Simulation summary

[DFT-r2SCAN] Ba2BiF [P4/nmm, No. 129]: volume of the unit cell (8 atoms) = 269.8 Å³
[DFT-HSE06] AuGeBi [P3m1, No. 156]: volume of the conventional unit cell = 70.54 Å³, number of formula units Z = 1
[DFT-r2SCAN] Ba2HfSnO6 [Fm-3m, No. 225]: volume of the conventional unit cell = 572.8 Å³, number of atoms in the cell = 40
[PET-OMat-S (machine-learned potential)] HfZrN2 [Pmma, No. 51]: cell volume = 95.49 Å³, number of atoms in the cell = 8
[r2SCAN+D3(BJ)] Al2SnI4Br2 [P1]: unit cell volume = 345.4 Å³, number of formula units Z = 1
[DFT-PBEsol] Sr2Ir2Sn [C2/c, No. 15]: cell volume V = 482.3 Å³, number of atoms in the cell = 20
[r2SCAN+D3(BJ)] C28H26Pb2 [P-1, No. 2]: unit cell volume (56 atoms) = 581.7 Å³
[rev-vdW-DF2] GaBNAs [P3m1, No. 156]: unit-cell volume = 172.3 Å³, number of formula units Z = 3
[DFT-r2SCAN] YRuH3 [Cmcm, No. 63]: volume of the unit cell (Z = 4) = 200.8 Å³
[HSE06+D3] Er2SiI2 [R-3m, No. 166]: conventional cell volume (hexagonal axes, 15 atoms) = 447.4 Å³
[revPBE] LaTi2TaO8 [I-4m2, No. 119]: unit cell volume = 326.1 Å³, number of formula units Z = 2
[DFT-PBEsol] SrMgCu2Ga2 [P-3m1, No. 164]: volume of the unit cell = 114.5 Å³, number of atoms in the cell = 6
[DFT-HSE06] Lu2AlSi2 [Immm, No. 71]: volume of the conventional unit cell (10 atoms) = 191.3 Å³
[DFT-HSE06] Ti3Cr3C4 [P3m1] (remark: doubtful): cell volume = 116.3 Å³, number of formula units Z = 1, volume per atom = 11.63 Å³
[PET-OMat-S (machine-learned potential)] SrZn5 [F-43m]: volume of the conventional unit cell (Z = 4) = 471.2 Å³
[PET-OMat-S (machine-learned potential)] sinoite (disilicon dinitride oxide): volume of the conventional unit cell = 243.1 Å³, number of atoms in the cell = 20